Simulation summary

* Rb3La2PuSe6 (C2/m): r2SCAN+rVV10 electric field gradient Vzz at La 4.80 ×10²¹ V/m², EFG asymmetry parameter η at the La site 0.00, absolute value of the nuclear quadrupole coupling constant of lanthanum 23.9 MHz, highest nuclear quadrupole resonance frequency of lanthanum 5.12 MHz
* RaGdF5 (C2/c): r2SCAN electric field gradient Vzz at Ra 11.3 ×10²¹ V/m², EFG asymmetry parameter η at the Ra site 0.82, electric field gradient Vzz at Gd 9.33 ×10²¹ V/m², EFG asymmetry parameter η at the Gd site 0.98, absolute value of the nuclear quadrupole coupling constant of gadolinium 286 MHz, highest nuclear quadrupole resonance frequency of gadolinium 165 MHz
* RhRuBaP₂ (#119): r2SCAN electric field gradient Vzz at Ba -10.2 ×10²¹ V/m², EFG asymmetry parameter η at the Ba site 0.00, absolute value of the nuclear quadrupole coupling constant of barium 58.1 MHz, highest nuclear quadrupole resonance frequency of barium 29.1 MHz, electric field gradient Vzz at Ru 1.41 ×10²¹ V/m², EFG asymmetry parameter η at the Ru site 0.00
* LaRhPdGe2 (P4/nmm): r2SCAN electric field gradient Vzz at La 4.06 ×10²¹ V/m², EFG asymmetry parameter η at the La site 0.00, absolute value of the nuclear quadrupole coupling constant of lanthanum 20.2 MHz, highest nuclear quadrupole resonance frequency of lanthanum 4.33 MHz, electric field gradient Vzz at Rh -0.87 ×10²¹ V/m², EFG asymmetry parameter η at the Rh site 0.00
* AuAgSbTe₃ (#11): r2SCAN+rVV10 electric field gradient Vzz at Ag -5.42 ×10²¹ V/m², EFG asymmetry parameter η at the Ag site 0.22, electric field gradient Vzz at Sb -7.81 ×10²¹ V/m², EFG asymmetry parameter η at the Sb site 0.29, absolute value of the nuclear quadrupole coupling constant of antimony 103 MHz, highest nuclear quadrupole resonance frequency of antimony 30.3 MHz
* stannous sulfate (SnSO₄) (#14): r2SCAN electric field gradient Vzz at Sn -17.8 ×10²¹ V/m², EFG asymmetry parameter η at the Sn site 0.07, electric field gradient Vzz at S -2.25 ×10²¹ V/m², EFG asymmetry parameter η at the S site 0.82, absolute value of the nuclear quadrupole coupling constant of sulfur 3.78 MHz, highest nuclear quadrupole resonance frequency of sulfur 2.09 MHz
* V₂OsRbO₈ (#12): r2SCAN electric field gradient Vzz at Rb -3.07 ×10²¹ V/m², EFG asymmetry parameter η at the Rb site 0.15, absolute value of the nuclear quadrupole coupling constant of rubidium 9.91 MHz, highest nuclear quadrupole resonance frequency of rubidium 4.97 MHz, electric field gradient Vzz at V 2.21 ×10²¹ V/m², EFG asymmetry parameter η at the V site 0.94
* Ir₆ScY₅ (#65): r2SCAN electric field gradient Vzz at Sc -0.87 ×10²¹ V/m², EFG asymmetry parameter η at the Sc site 0.23, absolute value of the nuclear quadrupole coupling constant of scandium 4.64 MHz, highest nuclear quadrupole resonance frequency of scandium 0.990 MHz
* BaAl3Ge2 (C2/m): r2SCAN electric field gradient Vzz at Ba -3.11 ×10²¹ V/m², EFG asymmetry parameter η at the Ba site 0.42, absolute value of the nuclear quadrupole coupling constant of barium 17.8 MHz, highest nuclear quadrupole resonance frequency of barium 9.14 MHz
* C₁₀H₈N₂OS₂ (#2): r2SCAN+rVV10 electric field gradient Vzz at O -17.1 ×10²¹ V/m², EFG asymmetry parameter η at the O site 0.13, absolute value of the nuclear quadrupole coupling constant of oxygen 10.6 MHz, highest nuclear quadrupole resonance frequency of oxygen 3.16 MHz
* In4GeS3 (Pmmn): r2SCAN+rVV10 electric field gradient Vzz at Ge 2.85 ×10²¹ V/m², EFG asymmetry parameter η at the Ge site 0.01, absolute value of the nuclear quadrupole coupling constant of germanium 13.5 MHz, highest nuclear quadrupole resonance frequency of germanium 2.25 MHz
* Ni7ZnAs2 (I4/mmm): r2SCAN electric field gradient Vzz at Zn -0.87 ×10²¹ V/m², EFG asymmetry parameter η at the Zn site 0.00, absolute value of the nuclear quadrupole coupling constant of zinc 2.57 MHz, highest nuclear quadrupole resonance frequency of zinc 0.772 MHz, electric field gradient Vzz at As 0.15 ×10²¹ V/m², EFG asymmetry parameter η at the As site 0.00
* Mg₄Ca₈Ba (#139): r2SCAN electric field gradient Vzz at Ba -1.93 ×10²¹ V/m², EFG asymmetry parameter η at the Ba site 0.00, absolute value of the nuclear quadrupole coupling constant of barium 11.0 MHz, highest nuclear quadrupole resonance frequency of barium 5.51 MHz, electric field gradient Vzz at Mg 0.36 ×10²¹ V/m², EFG asymmetry parameter η at the Mg site 0.55
* Pb₂TlLiI₆ (#146): r2SCAN+rVV10 electric field gradient Vzz at Li 0.00 ×10²¹ V/m², electric field gradient Vzz at Tl 1.50 ×10²¹ V/m², EFG asymmetry parameter η at the Tl site 0.00
* Zn₃Pd₂Zr (#191): r2SCAN electric field gradient Vzz at Zr 11.6 ×10²¹ V/m², EFG asymmetry parameter η at the Zr site 0.00, absolute value of the nuclear quadrupole coupling constant of zirconium 49.3 MHz, highest nuclear quadrupole resonance frequency of zirconium 14.8 MHz, electric field gradient Vzz at Zn 5.33 ×10²¹ V/m², EFG asymmetry parameter η at the Zn site 0.91
* TlAsBr₃ (#12): r2SCAN+rVV10 electric field gradient Vzz at Tl -9.27 ×10²¹ V/m², EFG asymmetry parameter η at the Tl site 1, electric field gradient Vzz at As -28.0 ×10²¹ V/m², EFG asymmetry parameter η at the As site 0.38, absolute value of the nuclear quadrupole coupling constant of arsenic 211 MHz, highest nuclear quadrupole resonance frequency of arsenic 108 MHz
* TlNaCs₂I₄ (#10): r2SCAN+rVV10 electric field gradient Vzz at Na 0.174 ×10²¹ V/m², EFG asymmetry parameter η at the Na site 0.08, absolute value of the nuclear quadrupole coupling constant of sodium 0.439 MHz, highest nuclear quadrupole resonance frequency of sodium 0.220 MHz, electric field gradient Vzz at Tl 3.35 ×10²¹ V/m², EFG asymmetry parameter η at the Tl site 0.58
* C10H9CdNO8 (P-1): r2SCAN+rVV10 electric field gradient Vzz at N -1.93 ×10²¹ V/m², EFG asymmetry parameter η at the N site 0.31, absolute value of the nuclear quadrupole coupling constant of nitrogen 0.952 MHz, highest nuclear quadrupole resonance frequency of nitrogen 0.789 MHz, electric field gradient Vzz at Cd -8.10 ×10²¹ V/m², EFG asymmetry parameter η at the Cd site 0.32
* Na2AgRhBr6 (R3): r2SCAN+rVV10 electric field gradient Vzz at Ag -0.195 ×10²¹ V/m², EFG asymmetry parameter η at the Ag site 0.00, electric field gradient Vzz at Rh -0.35 ×10²¹ V/m², EFG asymmetry parameter η at the Rh site 0.00
* TaCrP (P4/nmm): r2SCAN electric field gradient Vzz at Ta -20.4 ×10²¹ V/m², EFG asymmetry parameter η at the Ta site 0.00, absolute value of the nuclear quadrupole coupling constant of tantalum 1563 MHz, highest nuclear quadrupole resonance frequency of tantalum 335 MHz, electric field gradient Vzz at Cr 5.02 ×10²¹ V/m², EFG asymmetry parameter η at the Cr site 0.00
* Ba3Te2Se (P-3m1): r2SCAN+rVV10 electric field gradient Vzz at Te 1.68 ×10²¹ V/m², EFG asymmetry parameter η at the Te site 0.00, electric field gradient Vzz at Se -1.72 ×10²¹ V/m², EFG asymmetry parameter η at the Se site 0.00
* magnesium bromide chloride (MgBrCl) (#12): r2SCAN+rVV10 electric field gradient Vzz at Mg 0.199 ×10²¹ V/m², EFG asymmetry parameter η at the Mg site 0.17, absolute value of the nuclear quadrupole coupling constant of magnesium 0.957 MHz, highest nuclear quadrupole resonance frequency of magnesium 0.286 MHz, electric field gradient Vzz at Br -2.17 ×10²¹ V/m², EFG asymmetry parameter η at the Br site 0.95
* Sr5SnSe6 (C2/m): r2SCAN+rVV10 electric field gradient Vzz at Sn 0.024 ×10²¹ V/m², EFG asymmetry parameter η at the Sn site 0.86
* BiMg₂H (#62): r2SCAN electric field gradient Vzz at Bi -8.21 ×10²¹ V/m², EFG asymmetry parameter η at the Bi site 0.17, absolute value of the nuclear quadrupole coupling constant of bismuth 83.8 MHz, highest nuclear quadrupole resonance frequency of bismuth 13.9 MHz, electric field gradient Vzz at H -0.50 ×10²¹ V/m², EFG asymmetry parameter η at the H site 0.27
* InBaTe₂ (#14): r2SCAN+rVV10 electric field gradient Vzz at Ba -2.86 ×10²¹ V/m², EFG asymmetry parameter η at the Ba site 0.72, absolute value of the nuclear quadrupole coupling constant of barium 16.3 MHz, highest nuclear quadrupole resonance frequency of barium 8.85 MHz, electric field gradient Vzz at In -7.06 ×10²¹ V/m², EFG asymmetry parameter η at the In site 0.57
* Ru₂UGd (#123): r2SCAN electric field gradient Vzz at Gd -5.33 ×10²¹ V/m², EFG asymmetry parameter η at the Gd site 0.00, absolute value of the nuclear quadrupole coupling constant of gadolinium 164 MHz, highest nuclear quadrupole resonance frequency of gadolinium 81.8 MHz, electric field gradient Vzz at Ru 0.90 ×10²¹ V/m², EFG asymmetry parameter η at the Ru site 0.00
* C₇H₇CuINO (#19): r2SCAN+rVV10 electric field gradient Vzz at I 26.9 ×10²¹ V/m², EFG asymmetry parameter η at the I site 0.86, absolute value of the nuclear quadrupole coupling constant of iodine 448 MHz, highest nuclear quadrupole resonance frequency of iodine 121 MHz
* Na4ThW4O16 (I41/a): r2SCAN electric field gradient Vzz at Na 1.01 ×10²¹ V/m², EFG asymmetry parameter η at the Na site 0.74, absolute value of the nuclear quadrupole coupling constant of sodium 2.54 MHz, highest nuclear quadrupole resonance frequency of sodium 1.38 MHz, electric field gradient Vzz at Th -20.0 ×10²¹ V/m², EFG asymmetry parameter η at the Th site 0.00
* FrICl₂ (#166): r2SCAN+rVV10 electric field gradient Vzz at Fr 8.05 ×10²¹ V/m², EFG asymmetry parameter η at the Fr site 0.00, electric field gradient Vzz at I 176 ×10²¹ V/m², EFG asymmetry parameter η at the I site 0.00, absolute value of the nuclear quadrupole coupling constant of iodine 2920 MHz, highest nuclear quadrupole resonance frequency of iodine 876 MHz
* Pt₂PdCaSi₂ (#164): r2SCAN electric field gradient Vzz at Ca -0.73 ×10²¹ V/m², EFG asymmetry parameter η at the Ca site 0.00, absolute value of the nuclear quadrupole coupling constant of calcium 0.719 MHz, highest nuclear quadrupole resonance frequency of calcium 0.154 MHz, electric field gradient Vzz at Pd 2.60 ×10²¹ V/m², EFG asymmetry parameter η at the Pd site 0.00
* NbZnGaAl (I-4m2): r2SCAN electric field gradient Vzz at Al -1.13 ×10²¹ V/m², EFG asymmetry parameter η at the Al site 0.00, absolute value of the nuclear quadrupole coupling constant of aluminum 4.02 MHz, highest nuclear quadrupole resonance frequency of aluminum 1.20 MHz
* RhMo₃Ta₄ (#47): r2SCAN electric field gradient Vzz at Rh 8.75 ×10²¹ V/m², EFG asymmetry parameter η at the Rh site 0.24